| Crystal | Space group | System | Method | Remark | Result |
|---|---|---|---|---|---|
| RuNiHf2Sb2 | No. 122 | 121Sb Mössbauer effect | r²SCAN | - | Sb Mössbauer isomer shift with respect to InSb 2.82 mm/s; e²qQ for Sb 3.03 mm/s; EFG Vzz (Sb) 6.92 ×10²¹ V/m²; EFG asymmetry (Sb) 0.99 |
| LuFrO2 | No. 194 | - | r²SCAN | - | hole effective mass in the ab plane 2.4 mₑ; c-axis hole effective mass 0.62 mₑ |
| TlV2P4O14 | No. 2 | - | r²SCAN+U | - | energy above hull (E_hull) 0.0 meV atom⁻¹; density ρ 4.10 g cm⁻³; formation energy with SOC -2.418 eV/atom |
| Pd5CaGe2 | No. 71 | - | r²SCAN | - | shear modulus μ 43.6 GPa; elastic modulus (E) 117 GPa; Poisson's ratio 0.34; density ρ 8.61 g cm⁻³; bulk modulus 120 GPa; universal anisotropic index 0.56 |
| Pb2CdO2Br2 | C2/m | at 600 K | r²SCAN+rVV10 | - | median velocity of phonons carrying heat along the worst-conducting direction 1.1 km s⁻¹; median relaxation time of heat-carrying phonons along the lowest-κ direction 14 ps |
| Co7Cr | No. 187 | - | r²SCAN | - | formation enthalpy 0.11 eV/atom |
| PdTl2KF6 | No. 14 | - | r²SCAN | - | average volume per atom 18.0 A^3/atom |
| HfO2 | Pca21 | Al on Hf's site next to interstitial H | HSE06 | shallow levels aren't counted | most positive stable net charge 1 e; most negative stable charge state -2 e |